Task: estimate the r2SCAN+U+rVV10 result for orthorhombic CoMoI₅ (space group Ama2).
Answer: net magnetic moment 0.00 μB/formula unit

Q: What does HSE06+D3 give for orthorhombic BaSnSeS₂ (space group Pnma)?
A: The net magnetic moment is 0.00 μB/formula unit.

Q: What does r2SCAN+rVV10 give for monoclinic HfZrCrN₃ (space group C2) (remark: another spin order may be lower)?
A: The net magnetic moment is 2.58 μB/formula unit.

Task: estimate the HSE06 result for CaCoNiSn2 (space group I-4m2) (remark: another spin order may be lower).
Answer: net magnetic moment 1.66 μB/formula unit